Computed values

## AuCuBa2As2 [P-6m2, hexagonal]
HSE results
theoretical band gap: 0.00 eV

## CdS [P6_3mc, hexagonal]
r2SCAN+rVV10 results
vibrational free energy (50 K): 31 meV/atom
vibrational free energy (100 K): 26 meV/atom
vibrational free energy (200 K): 3 meV/atom
vibrational free energy (298 K): -29 meV/atom
vibrational free energy (600 K): -172 meV/atom
vibrational free energy (1000 K): -420 meV/atom